Computed values

tetragonal Al₄InNi₅ (P4/mmm, tetragonal) by r2SCAN => CIELAB lightness 70, a* (CIELAB colour) -6, CIELAB b* -9, CIELAB chroma 10
cubic SnCrRu₂ (Fm3̄m, cubic) by r2SCAN => average QTAIM charge of Ru -0.75 e, average QTAIM charge of Cr 0.93 e, average QTAIM charge of Sn 0.57 e
monoclinic Mo₃S₂SeTe₃ (Cm, monoclinic), P = 6 GPa by rVV10 => lowest optical phonon frequency at Γ (imaginary shown as negative) 79.50 cm^-1
tetragonal La₂CaSe₄ (I4̄2d, tetragonal) by r2SCAN+rVV10 => root-mean-square displacement of calcium along the c axis at 298 K 0.138 Å, rms thermal displacement of Ca atoms normal to the c axis at 298 K 0.099 Å, root-mean-square displacement of lanthanum along the c axis at 298 K 0.086 Å, rms thermal displacement of La atoms normal to the c axis at 298 K 0.089 Å, root-mean-square displacement of selenium along the c axis at 298 K 0.093 Å, rms thermal displacement of Se atoms normal to the c axis at 298 K 0.092 Å
hexagonal CuTi₆Te₂ (P6̄2m, hexagonal) by HSEsol+SOC => DOS within ~0.4 eV of EF 0.457 states/eV per atom
trigonal PbSnGe₂Te₆ (P312, trigonal), +0.5% equibiaxial strain in (0001) by LDA => atomic volume 31 Å^3/atom
ZnV2O6 (Pbcn), (110) surface, ending in O over O and V, from the bulk band edges by HSE06 => surface ionisation energy 9.5 eV
BiCuO2 (P21/m), (11-2) surface, ending in BiO over CuO by r2SCAN+rVV10 => specific surface energy 0.6 J/m²